First-principles data

Compound & Symmetry & Method & Result \\
\hline
Y$_6$Al$_3$S$_{14}$ & #143 & DFT (r2SCAN) & mean atoms-in-molecules (AIM) charge on Y 2.06 e; mean atoms-in-molecules (AIM) charge on Al 2.36 e; mean atoms-in-molecules (AIM) charge on S -1.39 e \\
Sc$_2$TiIr$_5$B$_2$ & #127 & DFT (r2SCAN) & mean atoms-in-molecules (AIM) charge on Sc 1.70 e; mean atoms-in-molecules (AIM) charge on Ti 1.58 e; mean atoms-in-molecules (AIM) charge on Ir -1.01 e; mean atoms-in-molecules (AIM) charge on B 0.04 e \\